DFT results

formula; space group; case; theory; remark; result
orthorhombic Sn3AuSr2; Fmmm; -; r²SCAN; -; theoretical band gap 0.00 eV
monoclinic AgInS2O8; C2/m; O_i; r2SCAN with HSE06 band edges; further charges may be stable; "transition level above valence band (0/-1) 1.64 eV; transition level below conduction band (0/-1) 2.67 eV; transition level above valence band (-1/-2) 3.41 eV; transition level below conduction band (-1/-2) 0.90 eV"
monoclinic Tl3KTe2SeS; P2_1; -; r2SCAN+rVV10; -; magnetic moment 0.00 μB per atom
rhombohedral Ga4CdP4S; R3m; V_S; r2SCAN with HSE06 band edges; further charges may be stable; "zero phonon line (hole capture at charge -1) 1.46 eV; relaxation energy (hole capture at charge -1) 0.16 eV; mean phonon energy (hole capture at charge -1) 30 meV; lower bound on the Huang Rhys factor (hole capture at charge -1) 5.3; classical barrier to nonradiative capture (hole capture at charge -1) 2.68 eV; emission peak if radiative (hole capture at charge -1) 1.30 eV"